| Crystal | Space group | Functional | Remark | Magnetic moment [μB per formula unit] |
|---|---|---|---|---|
| YRh$_4$Si$_2$ | P4$_2$/mnm | PBE | - | 0.00 |
| ThCo$_3$ | R$\bar{3}$m | r2SCAN | the magnetic order is undecided | 3.33 |
| intermetallic ScTaNi2Sn2 | P-4m2 | r2SCAN | - | 0.00 |
| Mn2GaB2 | Cmmm | r2SCAN | doubtful: the cells may be in different spin or electronic states, so their differences needn't come from the stated change; other calculations of this phase find no net moment | 4.46 |
| Ba2SrWO6 | C2/m | r2SCAN | - | 0.00 |
| Sr$_2$FeRhO$_6$ | R$\bar{3}$m | r2SCAN | - | 5.0 |
| FeGa$_2$Se$_4$ | I$\bar{4}$ | HSE06 | other calculations of this phase find no net moment | 4.00 |
| KCo$_3$Fe(PO$_4$)$_3$ | Pnnm | r2SCAN+U | - | 7.0 |
| C$_{16}$H$_{13}$Cl$_5$CoN$_4$ | P$\bar{1}$ | r2SCAN+rVV10 | - | 3.00 |
| Pb$_5$ZrV$_4$O$_{15}$ | Pmm2 | r2SCAN | - | 0.00 |
| Na$_2$ZnSn$_5$ | I$\bar{4}$2d | r2SCAN | - | 0.00 |
| CdCoTe2 | R3m | LDA | not the ground state | 1.32 |
| pyrite-type platinum diphosphide | - | r2SCAN+rVV10 | - | 0.00 |
| Rh$_7$Pt$_3$ | C2/m | r2SCAN | - | 0.00 |
| CoMn$_2$TaO$_6$ | P1 | r2SCAN | - | 2.0 |
| Bi2Si2O7 | P21/c | r2SCAN | - | 0.00 |
| Na$_2$BaAg$_2$Se$_3$ | P4mm | r2SCAN+rVV10 | - | 0.00 |
| K2Ba9Sn3O4 | Cmmm | r2SCAN+rVV10 | - | 0.00 |
| VHf2TaO8 | P2/m | LDA | another spin order may be lower | 1.88 |
| B2 RhMn | - | MS2 | other calculations of this phase find no net moment | 4.09 |
| manganese(II) oxide | Pca2$_1$ | r2SCAN+U | - | 0.00 |
| NbVZr$_2$Ti$_4$As$_4$ | Amm2 | HSE06 | another spin order may be lower | 1.34 |
| CoAl3O6 | R-3 | r2SCAN | - | 0.00 |
| Tb$_6$OsIr | P2$_1$/m | PBEsol | 4f moments left out | 0.00 |
| La$_2$HgThO$_6$ | R$\bar{3}$m | r2SCAN | - | 0.00 |
| cubic barium stannate | - | PBE | - | 0.00 |
| NbCr$_2$AlC$_2$ | P6$_3$/mmc | r2SCAN | - | 3.83 |
| SrGaO | P4/nmm | r2SCAN | - | 0.00 |
| TiW$_2$C | P4/nmm | PBEsol | - | 0.00 |
| iron distannide | I4/mcm | r2SCAN | - | 0.00 |
| BaZn$_2$N$_2$ | P$\bar{3}$m1 | r2SCAN | - | 0.00 |
| RbCrF5 | Pmc21 | r2SCAN+U | - | 0.00 |